Simulation summary

[r2SCAN+rVV10] Fm-3m KCl(100) on Pca21 ZrO2(100): work of separation W_sep = 0.384 J m-2, shortest nearest-neighbour distance across the interface = 2.68 Å, interface dipole barrier = -1.48 eV
[DFT (LDA)] TiAg2In4 in P4/mmm: DOS within ~0.2 eV of E_F = 0.423 states/eV per atom
[PBE0] Cd2Zn4Se3Te3 in P3m1: computed direct band gap = 1.573 eV
[r2SCAN+rVV10] BaSrMnS3 in Pnma, temperature: 300 K: median group velocity v_g of the heat carriers in the direction of maximum thermal conductivity = 1.8 km/s, median lifetime of phonons carrying heat along the best-conducting direction = 6.4 ps
[LAK] TiPtIn in P6_3/mmc: DOS within ~0.4 eV of E_F = 0.668 states/eV per atom
[r2SCAN+rVV10] amorphous Hf54Zr46 oxynitride with 50% N (remark: a learned potential made the glass): harmonic vibrational heat capacity per unit mass at 100 K = 0.126 kJ/(kg K), harmonic vibrational heat capacity per unit mass at 150 K = 0.188 kJ/(kg K), harmonic vibrational heat capacity per unit mass at 200 K = 0.238 kJ/(kg K), harmonic vibrational heat capacity per unit mass at 250 K = 0.275 kJ/(kg K), harmonic vibrational heat capacity per unit mass at 300 K = 0.302 kJ/(kg K), harmonic vibrational heat capacity per unit mass at 400 K = 0.337 kJ/(kg K)
[DFT-r2SCAN] FeTaO4 in Pnc2: Néel point = 213 K, θ_CW = -447 K, bandwidth of spin-wave excitations = 46 meV, minimum spin-wave velocity = 3.4 km/s [measured: FeTaO4 (P42/mnm): Néel temperature = 180 K, Curie-Weiss temperature = -456 K]
[r2SCAN+rVV10] LaGaSb2 in C222_1: real part of the relative permittivity at 633 nm = 8.9, imaginary relative permittivity (2nk) at 633 nm = 16
[DFT-r2SCAN] ZrFe3Zn9 in C2/m: average atomic basin volume of zirconium from Bader analysis = 15.9 Å^3, average atomic basin volume of iron from Bader analysis = 13.1 Å^3, average atomic basin volume of zinc from Bader analysis = 14.4 Å^3
[PET-OMat-S (machine-learned potential)] Fe3In2Si4 in Cmcm: incompressibility = 130 GPa
[r2SCAN+rVV10] Tl2BaCeSe4 in P2/m: energy spacing of the two uppermost valence bands = 0.72 eV
[DFT-r2SCAN] Ba6RhPd2Ag in R3: plasma frequency = 1.83 eV, rms Fermi velocity ⟨v_F²⟩^(1/2) = 3.44 ×10⁵ m/s, ρ_0λ product = 55.0 ×10⁻¹⁶ Ω m², smallest principal plasma frequency = 1.65 eV, Drude plasma energy (maximum over directions) = 2.15 eV, ρλ along the most favorable axis = 42.0 ×10⁻¹⁶ Ω m²
[rVV10] CSe in Pnma: minimum optical phonon frequency ω_min at the Γ point (imaginary modes negative) = -60.96 1/cm
[DFT-r2SCAN] CaLaMg2Au4 in R-3m: interband part of Im ε(ω) at a photon energy of 0.5 eV = 82, interband part of Im ε(ω) at a photon energy of 0.75 eV = 30, interband part of Im ε(ω) at a photon energy of 1 eV = 19, interband part of Im ε(ω) at a photon energy of 1.25 eV = 21, interband part of Im ε(ω) at a photon energy of 1.5 eV = 16, interband part of Im ε(ω) at a photon energy of 2 eV = 10
[DFT-r2SCAN] Ba7In(BO3)6 in R-3: average Ba vibrational frequency ω_av = 91 1/cm, average In vibrational frequency ω_av = 159 1/cm, average B vibrational frequency ω_av = 854 1/cm, average O vibrational frequency ω_av = 424 1/cm
[r2SCAN+rVV10] LiSrSb in Pnma: C11 = 72.9 GPa, C12 = 18.0 GPa, C13 = 19.1 GPa, C22 = 83.3 GPa, C23 = 25.6 GPa, C33 = 56.7 GPa